Formula; Space group; System; Functional; Remark; Result
Ba2Zn5In intermetallic; #63; -; DFT (r2SCAN); -; "energy width ΔE of the hyperbolic window 0.00 eV; ⟨ε_2^inter⟩ (800–2500 nm) 45"
Pd2Ir3Ni2 intermetallic; #160; -; DFT (r2SCAN); -; "density ρ 16.01 g/cm³; ⟨d_NN⟩ 2.559 Å; lattice constant a 2.697 Å; unit-cell parameter c 44.81 Å; ⟨d_NN⟩ (Ir site, 12-fold coordination) 2.673 Å"
yttrium protactinium oxide YPaO4; #12; -; DFT (r2SCAN); -; high-frequency dielectric constant ε_∞ (r2SCAN) 4.98
Ga2BiP; I-42d; interstitial Na; the study of a defect (r²SCAN+rVV10, against HSE06's band edges); -; "E_form (mid-gap Fermi level, growth conditions favoring the defect) 1.13 eV; interstitial formation energy at mid-gap (elemental reference) 0.24 eV"
BaLaO; P4/nmm; -; r²SCAN, with independent particles; -; "365 nm k value of the film 1.03; optical constant n of the film at a wavelength of 365 nm 1.19"
ZnMgGe2O6; #15; conduction-band electrons; r²SCAN with spin–orbit coupling; -; "largest ratio of power factor to scattering time at 300 K 2.4 ×10¹⁰ W/(m K² s); largest ratio of power factor to scattering time at 600 K 6.6 ×10¹⁰ W/(m K² s); largest ratio of power factor to scattering time at 900 K 12 ×10¹⁰ W/(m K² s)"
β-brass (ZnCu); -; (211)-oriented surface; DFT (r2SCAN); -; WF 4.45 eV
neodymium nickel aluminum sulfide Nd3NiAlS7; #173; -; DFT (r2SCAN); 4f levels left out; computed energy gap 1.65 eV